[DFT (PBEsol)] ZrTi2O (Imma, No. 74) (remark: doubtful: the cells may differ in a second way, such as a distortion that only some of them made, so their differences needn't come from the stated change): bulk modulus B = 158 GPa
[DFT (PBEsol)] W2Nb (Cmmm, No. 65) (remark: without LO-TO splitting): highest phonon wavenumber at q = 0 (without LO–TO splitting) = 259 cm-1
[r2SCAN meta-GGA] half-Heusler TaCoSn (F-43m, No. 216), neutral Sn vacancy (VSn), under tin-rich conditions: unrelaxed defect formation energy = 5.81 eV
[r2SCAN meta-GGA] K3IrF8 (I4/mmm, No. 139): energy above the ground-state hull = 31 meV atom⁻¹, cohesion energy = 3.76 eV/atom, crystal density = 4.07 g/cm3, SOC-corrected formation energy = -2.388 eV/atom
[r2SCAN meta-GGA] MgZn3S2Se2 (Pmm2): average volume per atom = 21.9 Å^3/atom
[r2SCAN meta-GGA] Y2NiZnC (P4/mmm, No. 123): imaginary dielectric function ε_2 (interband only) at 3 eV = 8.7, imaginary dielectric function ε_2 (interband only) at 5 eV = 5.3
[r²SCAN + spin-orbit coupling] TlAgS (Pnma, No. 62) (remark: The undoped crystal's own electrons and holes change the coefficient by 10 μV/K or more up to 10¹⁸ per cm³ at 600 K and up to 10¹⁹ at 900 K, and the second set's often at heavier doping and lower temperature too. Those values, of which some even have their sign reversed, hang on the gap, and on giving electrons and holes the same relaxation time. r2SCAN usually makes a gap too narrow. HSE06 gives these bands a gap of 0.98 eV): intrinsic c-axis conductivity normalised by the relaxation time τ at 300 K = 4.4e-05 ×10¹⁸ per Ω m s, intrinsic c-axis conductivity normalised by the relaxation time τ at 600 K = 0.024 ×10¹⁸ per Ω m s, intrinsic c-axis conductivity normalised by the relaxation time τ at 900 K = 0.25 ×10¹⁸ per Ω m s
[r²SCAN+rVV10] tungsten ditelluride (Pmn2_1, No. 31), isolated Ba solute atom (remark: it replaces Te; with a chemical potential of -0.17 eV for the replaced atom): heat of solution ΔH_sol from the pure element = -1.05 eV